Formula	Space group	System	Theory	Calculated band-gap energy [eV]	expt.
LaNiPdAs2	I-4m2	+1.5% biaxial strain in the (110) plane, other dimensions held	r2SCAN	0.00	-
lithium orthoniobate (Li3NbO4)	C2/m, no. 12	-	HISS	4.87	-
hexagonal Mn3Ge	P6_3/mmc, no. 194	under biaxial strain of +2.4% in the (0001) plane, other dimensions fixed	PBEsol+DMFT	0.00	unstrained Mn3Ge (phase not stated): band gap 0 eV (a metal, no gap)
FeU2S5	C2/c, no. 15	-	HSE06	1.83	-
Li2HgSnS2Te2	Ama2, no. 40	-	HSE06	0.21	-
K2Ag2ThS4	C2/m, no. 12	+1.6% strain applied along the [100] axis	revTPSS	1.58	-
CrTiO4	P2/c, no. 13	-	HSE06	1.59	-
CaY2Cu	P4/mmm	-	OFR2	0.00	-